DFT results

When the Zr 3d core level of monoclinic GdZrF7 [P2_1, No. 4] (reference: zirconium, in space group 194) is calculated with r2SCAN meta-GGA, the binding energy from the valence band top is 179.99 eV, the binding energy shift is 1.19 eV, the initial state part of the shift is -2.28 eV and the screening part of the shift is 3.47 eV.